Calculated properties

Task: estimate the r2SCAN+rVV10 with HSE06 band edges result for a Nd atom occupying a Na lattice site in NaKTe [Pnma] (remark: further charges may be stable).
Answer: N$_{unpaired}$ (excluding 4f, q = +2) 0.00, N$_{unpaired}$ (excluding 4f, q = +1) 1 and N$_{unpaired}$ (excluding 4f, q = 0) 2

Q: What does r2SCAN+rVV10 with HSE06 band edges give for Tm on Cs's site in CsTmZnSe3 [Cmcm] (remark: further charges may be stable)?
A: The N$_{unpaired}$ (excluding 4f, q = +2) is 0.00, the N$_{unpaired}$ (excluding 4f, q = -1) is 1 and the N$_{unpaired}$ (excluding 4f, q = -2) is 0.00.

Task: estimate the r2SCAN with HSE06 band edges result for an Er-site vacancy in Ag$_{2}$ErTbSe$_{4}$ [Cmm2] (remark: further charges may be stable).
Answer: N$_{unpaired}$ (excluding 4f, q = -2) 1 and N$_{unpaired}$ (excluding 4f, q = -3) 0.00

Q: What does r2SCAN with HSE06 band edges give for a Tm atom occupying a Ba lattice site in NbAlBa$_{2}$O$_{6}$ [Fm-3m] (remark: further charges may be stable)?
A: The N$_{unpaired}$ (excluding 4f, q = +1) is 0.00 and the N$_{unpaired}$ (excluding 4f, q = 0) is 1.